At the DFT (r2SCAN) level, NbTa8 [I4/mmm] shows a shortest Ta–Ta bond length of 2.85 Å and a first-neighbor distance r(Ta–Nb) of 2.86 Å. At the DFT (r2SCAN) level, AgYZn3 [Cmcm] shows a first-neighbor distance r(Ag–Zn) of 2.51 Å, a shortest Zn–Zn bond length of 2.52 Å and a first-neighbor distance r(Y–Zn) of 3.08 Å. According to r2SCAN+U, Cr2Fe3O24P6Sb [P1] has a first-neighbor distance r(P–O) of 1.50 Å, a first-neighbor distance r(Fe–O) of 1.92 Å, a first-neighbor distance r(Sb–O) of 1.92 Å and a first-neighbor distance r(Cr–O) of 2.07 Å. According to r2SCAN+rVV10, CaKPS4 [P21/m] has a first-neighbor distance r(P–S) of 2.04 Å, a first-neighbor distance r(Ca–S) of 2.83 Å and a first-neighbor distance r(K–S) of 3.24 Å. According to r2SCAN+U, Bi2CuO4 [I4/mmm] has a first-neighbor distance r(Cu–O) of 1.97 Å and a first-neighbor distance r(Bi–O) of 2.34 Å. According to DFT (r2SCAN), Ba2IrPtZn6 [Fm-3m] has a first-neighbor distance r(Ir–Zn) of 2.43 Å, a first-neighbor distance r(Pt–Zn) of 2.45 Å and a first-neighbor distance r(Ba–Zn) of 3.45 Å. According to r2SCAN+rVV10, Ra2S4Th [Pbam] has a first-neighbor distance r(Th–S) of 2.73 Å and a first-neighbor distance r(Ra–S) of 3.19 Å. According to DFT (r2SCAN), Mg3Pt12Sn [P4/mmm] has a first-neighbor distance r(Mg–Pt) of 2.77 Å, a shortest Pt–Pt bond length of 2.77 Å and a first-neighbor distance r(Pt–Sn) of 2.79 Å. According to DFT (r2SCAN), O9Ti5 [P-1] has a first-neighbor distance r(Ti–O) of 1.83 Å. According to DFT (r2SCAN), NiRh2Y3 [P-3m1] has a first-neighbor distance r(Y–Ni) of 2.93 Å and a first-neighbor distance r(Y–Rh) of 2.93 Å. At the r2SCAN+rVV10 level, C12H14BiBr5N2 [P21] shows a first-neighbor distance r(H–C) of 1.08 Å, a first-neighbor distance r(N–C) of 1.34 Å, a shortest C–C bond length of 1.37 Å, a first-neighbor distance r(H–Br) of 2.62 Å and a first-neighbor distance r(Bi–Br) of 2.83 Å. According to r2SCAN+rVV10, IrPt3S8 [R-3m] has a first-neighbor distance r(Ir–S) of 2.37 Å and a first-neighbor distance r(Pt–S) of 2.38 Å.